Gd3 In3 Pd2 Rh4 (Imm2) | r2SCAN | unit cell volume 449.4 Å³ | number of atoms in the cell 24
Ag3 Al2 La2 Ni1 (P3m1) | r2SCAN | unit cell volume (Z = 1) 175.2 Å³
Cu3 Ge2 Si1 Zr3 (P-62m) | HSE06 | unit cell volume 144.4 Å³ | number of formula units Z 1
InB2N3 (P3m1) | PBE | unit cell volume 107.9 Å³ | number of formula units Z 2 | volume per atom 8.995 Å³
Mo1 O4 Ta1 (P2/c) | r2SCAN+rVV10 | unit cell volume (12 atoms) 139.1 Å³
Ca2HfBiO6 (C2/m) | SevenNet-0 (machine-learned potential) | unit cell volume 284.3 Å³ | number of atoms in the cell 20
P2 Ru2 Tb1 (I4/mmm) | PBEsol | unit cell volume (Z = 2) 152.2 Å³
O2 Pb1 Sn1 (P4/nmm) | revPBE+D3(BJ) | unit cell volume 150.3 Å³ | number of atoms in the cell 8